| crystal | space group | method | result |
|---|---|---|---|
| C4H7N3O | P2_1/c, no. 14 | r2SCAN+rVV10 | volume of the conventional unit cell 504.6 Å³; number of atoms in the cell 60 |
| Co3Cu | P-6m2, no. 187 | MEAM (force field) | volume of the conventional unit cell (4 atoms) 45.23 Å³ |
| LaSc3Co4Ge2Si2 | I4mm | PBEsol | volume of the conventional unit cell 389.6 Å³; number of formula units Z 2 |
| Sc4Zr3O12 (scandium zirconate) | R-3, no. 148 | rigid-ion Morse (force field) | volume of the conventional unit cell (hexagonal axes) 691.5 Å³; number of atoms in the cell 57 |
| GeLa4Mg3 | P4/mmm, no. 123 | r2SCAN | volume of the conventional unit cell 241.2 Å³; number of atoms in the cell 8 |
| AgB2LiS4 | I-4, no. 82 | optB86b-vdW | volume of the conventional unit cell (Z = 2) 246.9 Å³; volume per atom 15.43 Å³ |
| chromium germanium carbide MAX phase | - | vdW-DF3-opt2 | volume of the conventional unit cell 88.56 Å³; number of atoms in the cell 8 |
| RbK2HoV2O8 | P-3m1 | r2SCAN | volume of the conventional unit cell 231.3 Å³; number of formula units Z 1; volume per atom 16.52 Å³ |
| B4CoCr2FeMo2 | P2/m, no. 10 | SevenNet-l3i5 (machine-learned potential) | volume of the conventional unit cell (10 atoms) 96.73 Å³ |
| ClCsHK | P4mm, no. 99 | SevenNet-l3i5 (machine-learned potential) | volume of the conventional unit cell (4 atoms) 136.3 Å³; volume per atom 34.08 Å³ |
| Al6IrPt3 | P3m1, no. 156 | PET-OMat-S (machine-learned potential) | volume of the conventional unit cell (10 atoms) 161.5 Å³ |
| Al2NP | P-4m2 | vdW-DF3-opt2 | volume of the conventional unit cell 118.8 Å³; number of atoms in the cell 8; volume per atom 14.85 Å³ |